Simulation summary

r²SCAN gives Hf4SiN3 (space group P63/mmc) a density of states at the Fermi level of 0.35 per eV per atom.
r2SCAN+rVV10 predicts that MgAl2O4 (100) covered by LaSF (001) has a smallest cross-interface atomic separation of 2.24 Å.
r2SCAN with spin–orbit coupling predicts that electrons in Sr2TaO3N (space group Cmcm) has a S at carrier concentration 1e+18 cm⁻³ and T = 300 K of -482 μV/K, a S at carrier concentration 1e+19 cm⁻³ and T = 300 K of -284 μV/K and a S at carrier concentration 1e+20 cm⁻³ and T = 300 K of -94 μV/K.
rev-vdW-DF2 predicts that Hf2WS2Se4 (space group P3m1) (-2.4% uniaxial strain along [1-100]) has a unit-cell parameter a of 3.422 Å, a cell parameter along the c axis of 19.82 Å, a ρ of 7.482 g/cm³, a mean distance to the closest neighbouring atom of 2.580 Å, a d_min(W–first shell) of 2.467 Å and a longest center-to-vertex distance in the W coordination polyhedron of 2.498 Å.
PBEsol predicts that Zr6RuS (space group P-1) has a cell volume per atom of 20.3 Å^3/atom.
r2SCAN+rVV10 predicts that Cs5AsSe4Cl2 (space group Amm2) has a ⟨q_Bader⟩(Cs) of 0.82 e, a ⟨q_Bader⟩(As) of 0.71 e, a ⟨q_Bader⟩(Se) of -0.77 e and a ⟨q_Bader⟩(Cl) of -0.86 e.
r²SCAN gives TiN (+1.2% shear strain between [001] and [110]) a mean distance to the closest neighbouring atom of 2.116 Å, a d_min(N–first shell) of 2.116 Å and a longest center-to-vertex distance in the N coordination polyhedron of 2.116 Å.
r²SCAN gives KBa3CdAsS3 (space group R3m) a magnetic moment of 0.00 μB/atom.
r²SCAN gives Zr2Ti (space group Cmcm) a density of states at the Fermi level of 0.67 per eV per atom.
r²SCAN predicts that Zr2NiSiP (space group P63/mmc) has a λ at the reflectance dip of 480 nm and a reflectance at the dip of 41 %.
r2SCAN+rVV10 gives K2HgPaI6 (space group R3) an energy separation to the next valence band of the same spin of 1.03 eV and a separation of the valence-band edges of the two spin channels of 1.01 eV.
r²SCAN gives wurtz-stannite Ag2MnSnS4 a m_e* of 0.27 m_e.